Calculated properties

Within DFT (r2SCAN), VMg2N3 in Cc is found to have a volume of the unit cell (Z = 4) of 272.4 Å³ and a volume per atom of 11.35 Å³.

Ba3Sr2CaO6 in P-62m was studied in DFT (r2SCAN), where its volume of the unit cell equals 218.1 Å³, its number of formula units Z equals 1 and its volume per atom equals 18.17 Å³.

BiYO4 in P42_12 was studied in HSE06+D3, where its volume of the conventional unit cell (24 atoms) equals 302.4 Å³.

Within MACE-MPA-0 (machine-learned potential), delafossite RhAgO2 is found to have a conventional cell volume (hexagonal axes, 12 atoms) of 158.6 Å³.